Simulation summary

| compound | space group | theory | volume of the unit cell (hexagonal axes, Z = 3) [Å³] |
|---|---|---|---|
| Pt3Pb2TeS | R3m | PBE | 500.4 |
| SiTeY2 | No. 160 | r²SCAN+rVV10 | 330.7 |